Simulation summary

r2SCAN+rVV10 predicts that the Ni(111)–AlN(101̄0) interface (remark: this method failed its lab check) has a reversible work per unit area to separate the interface into two free surfaces of 2.53 J m-2, a work of adhesion (limited to the metal's work of cohesion) of 2.53 J m-2 and a wetting angle of 89 deg.
r2SCAN+rVV10 predicts that Fm-3m ThGe(100) on Cmcm NaAlF4(010) (remark: this method failed a lab check: work of separation) has a work per unit area to separate the interface into two free surfaces of 0.35 J m-2.
r2SCAN+rVV10 gives R3̄m Bi₂Se₃(0001) covered by I4/mmm La₂O₂Te(101) a work per unit area to separate the interface into two free surfaces of 0.45 J m-2 and a d_min (film–substrate) of 3.23 Å.
r2SCAN+rVV10 predicts that Pnma NiSi(001) covered by Pm3̄m TmMg(100) has a work per unit area to separate the interface into two free surfaces of 3.73 J m-2, a d_min (film–substrate) of 2.61 Å and a contact potential difference V_CPD of -1.64 eV.
r2SCAN+rVV10 gives Im3̄m Cr(110) covered by R3̄m Sb(0001), fit 2 a work per unit area to separate the interface into two free surfaces of 1.81 J m-2, a d_min (film–substrate) of 2.68 Å and a contact potential difference V_CPD of -0.710 eV.
r2SCAN+rVV10 predicts that F4̄3m SiGe(110) covered by P4̄m2 Si₃Ge(112) [diamond structure (110)] has a work per unit area to separate the interface into two free surfaces of 3.28 J m-2, a d_min (film–substrate) of 2.35 Å and a dipole-induced potential shift at the interface of -0.0938 eV.
r2SCAN+rVV10 predicts that P4̄2₁m AgYTe₂(101) covered by R3̄c Ti₂O₃(112̄0) (remark: this method failed a lab check: work of separation) has a work per unit area to separate the interface into two free surfaces of 1.11 J m-2.
r2SCAN+rVV10 gives Fd3̄m ZnAl₂S₄(110) covered by Fm3̄m SrCl₂(110) a work per unit area to separate the interface into two free surfaces of 0.502 J m-2, a d_min (film–substrate) of 2.38 Å and a dipole-induced potential shift at the interface of -1.59 eV.
r2SCAN+rVV10 predicts that P4/nmm TaMoN(001) covered by Pm3̄m Cu₃Au(110) has a work per unit area to separate the interface into two free surfaces of 1.98 J m-2, a d_min (film–substrate) of 2.16 Å and a contact potential difference V_CPD of 1.79 eV.
r2SCAN+rVV10 gives the Au(111)–Nb₂C(011̄2) interface a reversible work per unit area to separate the interface into two free surfaces of 3.29 J m-2, a work of adhesion (limited to the metal's work of cohesion) of 2.45 J m-2, a wetting angle of 0 deg and an equilibrium interface separation deq of 1.92 Å.
r2SCAN+rVV10 predicts that Pnma Cd₂GeAs₄(100) covered by Fm3̄m Cu(100), fit 3 (remark: this method failed a lab check: work of separation) has a work per unit area to separate the interface into two free surfaces of 1.76 J m-2.
r2SCAN+rVV10 predicts that P6₃/mcm Ti₅Si₃(101̄0) covered by P4̄2₁c Pd₄S(001) has a work per unit area to separate the interface into two free surfaces of 5.01 J m-2, a d_min (film–substrate) of 2.29 Å and a contact potential difference V_CPD of 1.03 eV.
r2SCAN+rVV10 gives Fd3̄m Y₂Ti₂O₇(100) covered by P4₂/mnm MoO₂(001) (remark: this method failed a lab check: work of separation) a work per unit area to separate the interface into two free surfaces of 1.59 J m-2.
r2SCAN+rVV10 predicts that I4̄2m Cu₂CdSiTe₄(001) covered by Fm3̄m MgO(100) has a work per unit area to separate the interface into two free surfaces of 0.552 J m-2, a d_min (film–substrate) of 2.01 Å and a dipole-induced potential shift at the interface of -1.14 eV.
r2SCAN+rVV10 gives Pnma Ni2Si(001) on Fm-3m Rh(100), fit 2 a work per unit area to separate the interface into two free surfaces of 4.67 J m-2, a d_min (film–substrate) of 2.19 Å and a contact potential difference V_CPD of -0.287 eV.
r2SCAN+rVV10 gives P2/c InNbO₄(010) covered by Fm3̄m KI(100) a work per unit area to separate the interface into two free surfaces of 0.720 J m-2, a d_min (film–substrate) of 2.76 Å and a dipole-induced potential shift at the interface of -1.27 eV.
r2SCAN+rVV10 predicts that Fe(110) on MoN(0001) (δ-MoN structure) has a reversible work per unit area to separate the interface into two free surfaces of 4.28 J m-2, a work of adhesion (limited to the metal's work of cohesion) of 4.28 J m-2, a wetting angle of 59 deg and an equilibrium interface separation deq of 1.20 Å.
r2SCAN+rVV10 gives Pbam Bi2Al4O9(100) on F-43m InP(110) a work per unit area to separate the interface into two free surfaces of 0.64 J m-2, a d_min (film–substrate) of 2.10 Å and a dipole-induced potential shift at the interface of -1.21 eV.
r2SCAN+rVV10 gives P6₃/mmc Ta₄AlC₃(0001) covered by Fd3̄m ZrMo₂(111) a work per unit area to separate the interface into two free surfaces of 5.82 J m-2, a d_min (film–substrate) of 2.82 Å and a contact potential difference V_CPD of -0.22 eV.
r2SCAN+rVV10 predicts that R3̄m RbLuS₂(101̄4) covered by C2/m GaTe(201̄) has a work per unit area to separate the interface into two free surfaces of 0.26 J m-2, a d_min (film–substrate) of 3.32 Å and a dipole-induced potential shift at the interface of 0.10 eV.
r2SCAN+rVV10 gives P4₂/mnm SnO₂(101) covered by P6₃/mmc Ti(101̄0) (remark: this method failed a lab check: work of separation) a work per unit area to separate the interface into two free surfaces of 6.44 J m-2.
r2SCAN+rVV10 predicts that P4/mcc NbTe4(100) on Pm-3m CuAu3(111) has a work per unit area to separate the interface into two free surfaces of 0.928 J m-2, a d_min (film–substrate) of 2.54 Å and a contact potential difference V_CPD of -0.481 eV.
r2SCAN+rVV10 gives Fm3̄m K₂S(111) covered by Pm3̄m Fe₄N(111) (remark: this method failed a lab check: work of separation) a work per unit area to separate the interface into two free surfaces of 0.60 J m-2.
r2SCAN+rVV10 predicts that F4̄3m AlP(100) covered by Fd3̄m NdMg₂(100) (remark: this method failed a lab check: work of separation) has a work per unit area to separate the interface into two free surfaces of 2.38 J m-2.
r2SCAN+rVV10 gives the Au(001)–CaF₂(111) interface (remark: this method failed a lab check: a work of adhesion's change between two substrates) a reversible work per unit area to separate the interface into two free surfaces of 0.440 J m-2, a work of adhesion (limited to the metal's work of cohesion) of 0.438 J m-2 and a wetting angle of 133 deg.
r2SCAN+rVV10 predicts that Pm3̄m TaIr₃(111) covered by P3̄m1 PdTe₂(0001) has a work per unit area to separate the interface into two free surfaces of 2.35 J m-2, a d_min (film–substrate) of 2.59 Å and a contact potential difference V_CPD of -0.55 eV.
r2SCAN+rVV10 gives Pca2₁ CoAsS(120) covered by Pmmn Cu₃Sn(001) (remark: this method failed a lab check: work of separation) a work per unit area to separate the interface into two free surfaces of 1.37 J m-2.
r2SCAN+rVV10 gives Pnma LaGaO₃(100) covered by F4̄3m GaAs(110) a work per unit area to separate the interface into two free surfaces of 1.42 J m-2, a d_min (film–substrate) of 1.97 Å and a dipole-induced potential shift at the interface of 1.54 eV.
r2SCAN+rVV10 gives the Au(111)–Mo₂B(101) interface a reversible work per unit area to separate the interface into two free surfaces of 3.17 J m-2, a wetting angle of 0 deg and an equilibrium interface separation deq of 2.05 Å.
r2SCAN+rVV10 predicts that Fm3̄m HgF₂(100) covered by P4/nmm SnO(001) has a work per unit area to separate the interface into two free surfaces of 2.05 J m-2, a d_min (film–substrate) of 2.11 Å and a dipole-induced potential shift at the interface of -2.56 eV.
r2SCAN+rVV10 predicts that F4̄3m CdSe(110) covered by P4₂/mnm GeO₂(110) has a work per unit area to separate the interface into two free surfaces of 0.926 J m-2, a d_min (film–substrate) of 2.24 Å and a dipole-induced potential shift at the interface of 1.13 eV.
r2SCAN+rVV10 predicts that Pnma PbCl₂(101) covered by P3̄m1 ZrTe₂(0001) (remark: this method failed a lab check: work of separation) has a work per unit area to separate the interface into two free surfaces of 0.23 J m-2.